HSE06 run on wurtzite AlN (P63mc), lithium-for-aluminum substitution paired with a magnesium-for-aluminum substitution (Li_{Al}–Mg_{Al}) finished: binding energy (positive if they attract) (Fermi level at the valence band's top) = 0.34 eV, binding energy (positive if they attract) (Fermi level at mid-gap) = -1.17 eV, binding energy (positive if they attract) (Fermi level at the conduction band's bottom) = -1.17 eV, binding energy (positive if they attract) (between neutral defects) = 0.47 eV